Simulation summary

With r²SCAN, we obtain for orthorhombic AsGeNi (Pmn21, no. 31) a L* of 79, a CIELAB a* of 0.00, a CIELAB b* (+ yellow, − blue) of -2 and a chroma C* of 2.

Calculations on trigonal BiMn2O6 (P-31m, no. 162) with r²SCAN yield an electronic DOS g(EF) of 0.096 per eV per atom.

With r²SCAN, we obtain for orthorhombic GeKNO (Pca21, no. 29) (at 600 K) a phononic part of the thermal conductivity of 2.2 W/(m·K), a lattice contribution to thermal conductivity in the isotopically pure limit of 2.2 W/(m·K), a phonon thermal conductivity κph in grains of size 100 nm of 1.8 W/(m·K), a lattice heat diffusivity of 0.87 mm²/s, a volumetric specific heat at constant volume of 2.51 MJ/(m³ K) and an anharmonic phonon linewidth as a percentage of phonon frequency (weighted by heat capacity) of 4.6.

With r²SCAN+rVV10 with HSE06 band edges, we obtain for the hydrogen interstitial in orthorhombic strontium trisulfide (Aea2, no. 41) a 300 K emission peak width (FWHM) for capture of a CBM electron by the 0 charge state of 0.41 eV.

With SOGGA, we obtain for MgZnCdSe3 (P1) a CBM effective mass of 0.12 m₀.

Calculations on monoclinic K2Na2Se4Th (C2/m, no. 12) with r²SCAN+rVV10 yield an average atomic basin volume of potassium from Bader analysis of 22.3 Å3, an average atomic basin volume of sodium from Bader analysis of 10.5 Å3, an average atomic basin volume of thorium from Bader analysis of 22.6 Å3 and an average atomic basin volume of selenium from Bader analysis of 45.2 Å3.

Calculations on Hf6Ru7Ga16 (Fm-3m) with r²SCAN yield a DOS at the Fermi level (SOC included) of 0.42 per eV per atom.

Calculations on cubic Cs4F3H (Pm-3m, no. 221) with r²SCAN+rVV10 yield a cell volume per atom of 27.0 Å³/atom.